two-layer pseudowollastonite (CaSiO3), free holes by HSE06 + SOC → S (300 K, doping 1e+18 cm⁻³) 707 μV K⁻¹, S (300 K, doping 1e+19 cm⁻³) 509 μV K⁻¹, S (300 K, doping 1e+20 cm⁻³) 312 μV K⁻¹, S (300 K, doping 1e+21 cm⁻³) 130 μV K⁻¹
Ga8BiAs7 (gallium bismuth arsenide) in F-43m, CB electrons by r²SCAN + SOC (remark: The undoped crystal's own electrons and holes change the coefficient by 10 μV/K or more up to 10¹⁸ per cm³ at 300 K, up to 10¹⁸ at 600 K and up to 10¹⁹ at 900 K, and the second set's often at heavier doping and lower temperature too. Those values hang on the gap, and on giving electrons and holes the same relaxation time. r2SCAN can close a real gap) → S (300 K, doping 1e+18 cm⁻³) -87 μV K⁻¹, S (300 K, doping 1e+19 cm⁻³) -45 μV K⁻¹
Mg3(AsO4)2 in P21/c, free holes by HSE06 + SOC (remark: The holes are so heavy that they may hop rather than move in bands, which the calculation assumes) → S (300 K, doping 1e+18 cm⁻³) 829 μV K⁻¹, S (300 K, doping 1e+19 cm⁻³) 630 μV K⁻¹, S (300 K, doping 1e+20 cm⁻³) 432 μV K⁻¹, S (300 K, doping 1e+21 cm⁻³) 234 μV K⁻¹
AuInSnS3 (gold indium tin sulfide) in Cmcm, free holes by r²SCAN + SOC (remark: The undoped crystal's own electrons and holes change the coefficient by 10 μV/K or more up to 10¹⁸ per cm³ at 900 K, and the second set's often at heavier doping and lower temperature too. Those values hang on the gap, and on giving electrons and holes the same relaxation time. r2SCAN usually makes a gap too narrow. HSE06 gives these bands a gap of 1.26 eV) → S (300 K, doping 1e+18 cm⁻³) 474 μV K⁻¹, S (300 K, doping 1e+19 cm⁻³) 279 μV K⁻¹, S (300 K, doping 1e+20 cm⁻³) 110 μV K⁻¹, S (300 K, doping 1e+21 cm⁻³) 30 μV K⁻¹
LiGaSi2O6 in C2/c, CB electrons by HSE06 + SOC → S (300 K, doping 1e+18 cm⁻³) -390 μV K⁻¹, S (300 K, doping 1e+19 cm⁻³) -200 μV K⁻¹, S (300 K, doping 1e+20 cm⁻³) -62 μV K⁻¹
NbTe4 (niobium telluride) in P4/mcc, CB electrons by r²SCAN + SOC (remark: The undoped crystal's own electrons and holes change the coefficient by 10 μV/K or more up to 10²¹ per cm³ at 300 K, up to 10²¹ at 600 K and up to 10²¹ at 900 K, and the second set's often at heavier doping and lower temperature too. Those values hang on the overlap, and on giving electrons and holes the same relaxation time. r2SCAN can close a real gap. HSE06 gives these bands no gap) → S (300 K, doping 1e+18 cm⁻³) -9 μV K⁻¹, S (300 K, doping 1e+19 cm⁻³) -9 μV K⁻¹, S (300 K, doping 1e+20 cm⁻³) -9 μV K⁻¹, S (300 K, doping 1e+21 cm⁻³) -6 μV K⁻¹
monoclinic ZrO2 in P21/c, CB electrons by r²SCAN + SOC → S (300 K, doping 1e+18 cm⁻³) -618 μV K⁻¹, S (300 K, doping 1e+19 cm⁻³) -420 μV K⁻¹, S (300 K, doping 1e+20 cm⁻³) -228 μV K⁻¹, S (300 K, doping 1e+21 cm⁻³) -76 μV K⁻¹
La2SiO4Se in Pbcm, CB electrons by r²SCAN + SOC (remark: The electrons are so heavy that they may hop rather than move in bands, which the calculation assumes) → S (300 K, doping 1e+18 cm⁻³) -676 μV K⁻¹, S (300 K, doping 1e+19 cm⁻³) -478 μV K⁻¹, S (300 K, doping 1e+20 cm⁻³) -284 μV K⁻¹, S (300 K, doping 1e+21 cm⁻³) -112 μV K⁻¹
YInO3 (yttrium indium oxide) in P63cm, free holes by r²SCAN + SOC → S (300 K, doping 1e+18 cm⁻³) 742 μV K⁻¹, S (300 K, doping 1e+19 cm⁻³) 544 μV K⁻¹, S (300 K, doping 1e+20 cm⁻³) 348 μV K⁻¹, S (300 K, doping 1e+21 cm⁻³) 164 μV K⁻¹
tetragonal YOF in P4/nmm, free holes by r²SCAN + SOC → S (300 K, doping 1e+18 cm⁻³) 777 μV K⁻¹, S (300 K, doping 1e+19 cm⁻³) 579 μV K⁻¹, S (300 K, doping 1e+20 cm⁻³) 381 μV K⁻¹, S (300 K, doping 1e+21 cm⁻³) 185 μV K⁻¹
BaAg2O4 (barium silver oxide) in I41/a, free holes by r²SCAN + SOC (remark: The undoped crystal's own electrons and holes change the coefficient by 10 μV/K or more up to 10¹⁹ per cm³ at 900 K, and the second set's often at heavier doping and lower temperature too. Those values hang on the gap, and on giving electrons and holes the same relaxation time. r2SCAN usually makes a gap too narrow; The holes are so heavy that they may hop rather than move in bands, which the calculation assumes) → S (300 K, doping 1e+18 cm⁻³) 801 μV K⁻¹, S (300 K, doping 1e+19 cm⁻³) 603 μV K⁻¹, S (300 K, doping 1e+20 cm⁻³) 405 μV K⁻¹, S (300 K, doping 1e+21 cm⁻³) 212 μV K⁻¹
Cs2ZrO3 in Cmcm, electrons by r²SCAN + SOC → S (300 K, doping 1e+18 cm⁻³) -505 μV K⁻¹, S (300 K, doping 1e+19 cm⁻³) -311 μV K⁻¹, S (300 K, doping 1e+20 cm⁻³) -142 μV K⁻¹, S (300 K, doping 1e+21 cm⁻³) -41 μV K⁻¹
TlHoS2 (thallium holmium sulfide) in R-3m, CB electrons by r²SCAN + SOC → S (300 K, doping 1e+18 cm⁻³) -611 μV K⁻¹, S (300 K, doping 1e+19 cm⁻³) -413 μV K⁻¹, S (300 K, doping 1e+20 cm⁻³) -219 μV K⁻¹, S (300 K, doping 1e+21 cm⁻³) -65 μV K⁻¹
Ba3(BO3)As in P63/mmc, CB electrons by r²SCAN + SOC → S (300 K, doping 1e+18 cm⁻³) -573 μV K⁻¹, S (300 K, doping 1e+19 cm⁻³) -376 μV K⁻¹
Ba2Zn2P2O in C2/m, CB electrons by HSE06 + SOC → S (300 K, doping 1e+18 cm⁻³) -378 μV K⁻¹, S (300 K, doping 1e+19 cm⁻³) -189 μV K⁻¹, S (300 K, doping 1e+20 cm⁻³) -57 μV K⁻¹
BiMg2O2(PO4) in Cmcm, electrons by r²SCAN + SOC → S (300 K, doping 1e+18 cm⁻³) -608 μV K⁻¹, S (300 K, doping 1e+19 cm⁻³) -409 μV K⁻¹, S (300 K, doping 1e+20 cm⁻³) -213 μV K⁻¹, S (300 K, doping 1e+21 cm⁻³) -48 μV K⁻¹
rhombohedral GaF3, CB electrons by r²SCAN + SOC → S (300 K, doping 1e+18 cm⁻³) -407 μV K⁻¹, S (300 K, doping 1e+19 cm⁻³) -216 μV K⁻¹, S (300 K, doping 1e+20 cm⁻³) -70 μV K⁻¹
ordered Cd0.5Zn0.5Se in P3m1, free holes by r²SCAN + SOC → S (300 K, doping 1e+18 cm⁻³) 427 μV K⁻¹, S (300 K, doping 1e+19 cm⁻³) 241 μV K⁻¹, S (300 K, doping 1e+20 cm⁻³) 117 μV K⁻¹, S (300 K, doping 1e+21 cm⁻³) 45 μV K⁻¹
Ag3(NO3)2(N3) in Cmc21, CB electrons by r²SCAN + SOC → S (300 K, doping 1e+18 cm⁻³) -656 μV K⁻¹, S (300 K, doping 1e+19 cm⁻³) -458 μV K⁻¹, S (300 K, doping 1e+20 cm⁻³) -263 μV K⁻¹, S (300 K, doping 1e+21 cm⁻³) -96 μV K⁻¹
IrSbTe in P213, CB electrons by HSE06 + SOC → S (300 K, doping 1e+18 cm⁻³) -468 μV K⁻¹, S (300 K, doping 1e+19 cm⁻³) -274 μV K⁻¹, S (300 K, doping 1e+20 cm⁻³) -111 μV K⁻¹, S (300 K, doping 1e+21 cm⁻³) -45 μV K⁻¹
Ba2In2O5 (barium indium oxide) in P4/mmm, free holes by r²SCAN + SOC (remark: The undoped crystal's own electrons and holes change the coefficient by 10 μV/K or more up to 10¹⁸ per cm³ at 600 K and up to 10¹⁹ at 900 K, and the second set's often at heavier doping and lower temperature too. Those values, of which some even have their sign reversed, hang on the gap, and on giving electrons and holes the same relaxation time. r2SCAN usually makes a gap too narrow. HSE06 gives these bands a gap of 1.45 eV) → S (300 K, doping 1e+18 cm⁻³) 588 μV K⁻¹, S (300 K, doping 1e+19 cm⁻³) 390 μV K⁻¹, S (300 K, doping 1e+20 cm⁻³) 199 μV K⁻¹, S (300 K, doping 1e+21 cm⁻³) 56 μV K⁻¹
ScSbSe3 in P21/m, CB electrons by HSE06 + SOC → S (300 K, doping 1e+18 cm⁻³) -504 μV K⁻¹, S (300 K, doping 1e+19 cm⁻³) -306 μV K⁻¹, S (300 K, doping 1e+20 cm⁻³) -118 μV K⁻¹, S (300 K, doping 1e+21 cm⁻³) -25 μV K⁻¹
Y2AgAuO4 (yttrium silver gold oxide) in P-6m2, free holes by r²SCAN + SOC → S (300 K, doping 1e+18 cm⁻³) 725 μV K⁻¹, S (300 K, doping 1e+19 cm⁻³) 527 μV K⁻¹, S (300 K, doping 1e+20 cm⁻³) 329 μV K⁻¹, S (300 K, doping 1e+21 cm⁻³) 132 μV K⁻¹
Be3N2 (beryllium nitride) in Ia-3, free holes by HSE06 + SOC → S (300 K, doping 1e+18 cm⁻³) 643 μV K⁻¹, S (300 K, doping 1e+19 cm⁻³) 445 μV K⁻¹, S (300 K, doping 1e+20 cm⁻³) 251 μV K⁻¹, S (300 K, doping 1e+21 cm⁻³) 87 μV K⁻¹